DFT results

compound & space group & method & result \\
\hline
monoclinic AgRb$_4$I$_2$Br & #10 & r²SCAN+rVV10 shifted to the HSE06 gap & 589 nm refractive index along an indicatrix axis inclined at 10° to a 1.96; RI at 589 nm (30° from the c axis) 1.97; refractive index n$_b$ at 589 nm 2.11 \\
C10S2Cl6 & Pc & r²SCAN+rVV10 shifted to the HSE06 gap & refractive index n$_b$ at 589 nm 1.87; RI at 589 nm (23° from the c axis) 2.41; 589 nm refractive index along an indicatrix axis inclined at 54° to a 2.55 \\
monoclinic AmGe$_2$VO$_7$ & #5 & r²SCAN+U shifted to the HSE06 gap & real part of the refractive index for E ∥ c at 589 nm 1.89; refractive index n$_b$ at 589 nm 1.97; refractive index along a* (λ = 589 nm) 2.00 \\
LiTl2GaI4 & P2/m & r²SCAN+rVV10 shifted to the HSE06 gap & refractive index n$_b$ at 589 nm 2.71; 589 nm refractive index along an indicatrix axis inclined at 15° to a 2.72; RI at 589 nm (34° from the c axis) 2.77 \\
LiTlSn2Br6 & R3 & r²SCAN+rVV10 shifted to the HSE06 gap & n$_{⊥c}$ (λ = 589 nm) 2.42; real part of the refractive index for E ∥ c at 589 nm 2.46 \\
monoclinic trirubidium hydrogen diselenate & #12 & r²SCAN shifted to the HSE06 gap & n (λ = 589 nm, E nearly ⊥ ab) 1.59; refractive index n$_b$ at 589 nm 1.62; 589 nm refractive index along an indicatrix axis inclined at 4° to a 1.65 \\
monoclinic ZnAg$_2$P$_2$S$_6$ & #15 & r²SCAN+rVV10 shifted to the HSE06 gap & n (λ = 589 nm, E nearly ⊥ ab) 2.42; 589 nm refractive index along an indicatrix axis inclined at 3° to a 2.78; refractive index n$_b$ at 589 nm 2.81 \\
LaTaN3 & Cm & r²SCAN shifted to the HSE06 gap & RI at 589 nm (9° from the c axis) 3.13; refractive index n$_b$ at 589 nm 3.21; refractive index at 589 nm nearly normal to the bc plane 3.24 \\
monoclinic Al$_2$MnI$_2$Br$_6$ & #12 & r²SCAN+U+rVV10 shifted to the HSE06 gap & refractive index n$_b$ at 589 nm 1.83; 589 nm refractive index along an indicatrix axis inclined at 4° to a 1.91; n (λ = 589 nm, E nearly ⊥ ab) 1.96 \\
UI2Br4 & P-1 & r²SCAN shifted to the HSE06 gap with spin–orbit coupling & principal refractive index at 589 nm (28° from b) 2.67; principal refractive index at 589 nm (64° from b) 2.75; RI at 589 nm (24° from the c axis) 2.81 \\
triclinic BaMoB$_2$O$_6$ & #2 & r²SCAN+U shifted to the HSE06 gap & RI at 589 nm (50° from the c axis) 1.84; principal refractive index at 589 nm (28° from b) 1.98; 589 nm refractive index along an indicatrix axis inclined at 15° to a 2.08 \\
rhombohedral Rb$_2$MnFeC$_6$N$_6$ & #166 & r²SCAN shifted to the HSE06 gap & n$_{⊥c}$ (λ = 589 nm) 1.73; real part of the refractive index for E ∥ c at 589 nm 1.70 \\
triclinic CuFr$_4$Si$_2$O$_7$ & #2 & r²SCAN shifted to the HSE06 gap & principal refractive index at 589 nm (39° from b) 1.66; 589 nm refractive index along an indicatrix axis inclined at 21° to a 1.68; RI at 589 nm (19° from the c axis) 1.74 \\
triclinic BaMn$_2$P$_4$O$_{14}$ & #2 & r²SCAN+U shifted to the HSE06 gap & refractive index along c* at a wavelength of 589 nm 1.63; 589 nm refractive index along an indicatrix axis inclined at 45° to a 1.75; principal refractive index at 589 nm (29° from b) 1.80 \\
rhombohedral V$_3$CrZn$_2$O$_8$ & #148 & r²SCAN+U shifted to the HSE06 gap & n$_{⊥c}$ (λ = 589 nm) 2.27; real part of the refractive index for E ∥ c at 589 nm 2.13 \\
trigonal PuNaRbF$_6$ & #163 & r²SCAN shifted to the HSE06 gap & n$_{⊥c}$ (λ = 589 nm) 1.42; real part of the refractive index for E ∥ c at 589 nm 1.39 \\